Calculated properties

PBEsol+DMFT predicts that CoMnN₂ (P4̄m2, tetragonal) (2 + 2 superlattice) has a Sommerfeld parameter γ of 15.884 mJ/(mol K²). DFT (r2SCAN) predicts that Co3Ir2 (C2/m) has a formation energy relative to the convex hull of 68 meV per atom, an atomisation energy per atom of 5.62 eV atom⁻¹, a total DOS at the Fermi energy of 1.07 per eV per atom, a bare electronic specific heat coefficient γ of 12.60 mJ/(mol K²), a calculated density of 14.92 g/cm³ and a formation energy with SOC of 0.061 eV atom⁻¹. DFT (r2SCAN) gives Ga₂AgBa₂ (C2/m, monoclinic) a formation energy relative to the convex hull of 61 meV per atom, an atomisation energy per atom of 2.92 eV atom⁻¹, a total DOS at the Fermi energy of 0.55 per eV per atom, a bare electronic specific heat coefficient γ of 6.55 mJ/(mol K²) and a calculated density of 5.46 g/cm³. PBEsol+DMFT predicts that ZnAgCu₅O₈ (Immm, orthorhombic) has a Sommerfeld parameter γ of 58.52 mJ/(mol K²). DFT (r2SCAN) predicts that ordered Ba₀.₅Sr₀.₅CuO₂ (Amm2, orthorhombic) has a heat capacity at 50 K and constant volume of 18.8 J/(mol K), a heat capacity at 100 K and constant volume of 45.2 J/(mol K), a heat capacity at 200 K and constant volume of 73.2 J/(mol K), a heat capacity at 298 K and constant volume of 85.2 J/(mol K), a heat capacity at 600 K and constant volume of 95.6 J/(mol K) and a heat capacity at 1000 K and constant volume of 98.0 J/(mol K). r²SCAN with the coupling to phonons predicts that 9R lithium (R3̄m, rhombohedral) has a r2SCAN electronic specific heat coefficient γ, including any spin-orbit correction of 1.51 mJ/(mol K²). When Li (bcc, Im-3m) is measured, the Sommerfeld coefficient is 1.63 mJ/(mol K²). r²SCAN+rVV10 predicts that Al₀.₅₆Zr₀.₂₆Hf₀.₁₈O₀.₆₉N₀.₆₉ glass (remark: a learned potential made the glass) has a vibrational entropy at 300 K of 1.92 k_B per atom and an energy of zero-point motion of 81.2 meV per atom. PBEsol+DMFT gives a thin film exposing the (001) face of MgCaS₂ (about 8 Å thick (on the ordered crystal's own axes), with Cu for the outermost Mg) a Sommerfeld parameter γ of 4.372 mJ/(mol K²). PBEsol+DMFT predicts that VN₂S₆ (R3, rhombohedral) (+0.75% biaxial strain in the (0001) plane) has a Sommerfeld parameter γ of 12.789 mJ/(mol K²). PET-MAD, harmonic, at constant volume, on a structure that the potential relaxed and DFT didn't predicts that TaScO₃S (C2/m, monoclinic) has a constant-volume heat capacity CV at 298 K (MLIP, harmonic approximation) of 115.2 J/(mol K). DFT (r2SCAN) gives MoCoIr2 (Cmcm) a formation energy relative to the convex hull of 33 meV per atom, an atomisation energy per atom of 6.39 eV atom⁻¹, a total DOS at the Fermi energy of 0.52 per eV per atom, a bare electronic specific heat coefficient γ of 4.92 mJ/(mol K²), a calculated density of 16.43 g/cm³ and a formation energy with SOC of -0.238 eV atom⁻¹. PBEsol+DMFT predicts that Al₃Co₅ (Im3̄m, cubic) has a Sommerfeld parameter γ of 191.92 mJ/(mol K²).